DFT results

compound; symmetry; case; method; remark; result
TiCr2AlC2; P63/mmc; at 10 GPa; PBEsol+DMFT; -; γ 13.902 mJ/(mol K²)
W3GaAl3Ge2; C2; -; DFT (r2SCAN); -; "distance to the convex hull 42 meV per atom; cohesive energy per atom 5.10 eV/atom; total density of states (TDOS) at EF 0.26 per eV per atom; band value of the electronic specific heat coefficient 5.49 mJ/(mol K²); crystallographic density Dx 10.45 g/cm³; formation energy per atom including spin-orbit coupling -0.052 eV/atom"
melt-quenched amorphous As₃₀Se₂₀Si₂₄Te₂₆; -; -; r²SCAN+rVV10; a learned potential made the glass; "vibrational entropy at room temperature 4.55 k_B per atom; zero-point vibrational energy (ZPVE) 33.2 meV per atom"
Pd₂Au₃Al₂; C2/m, no. 12; -; DFT (r2SCAN); -; "distance to the convex hull 50 meV per atom; cohesive energy per atom 4.15 eV/atom; total density of states (TDOS) at EF 0.26 per eV per atom; band value of the electronic specific heat coefficient 4.27 mJ/(mol K²); crystallographic density Dx 12.88 g/cm³; formation energy per atom including spin-orbit coupling -0.495 eV/atom"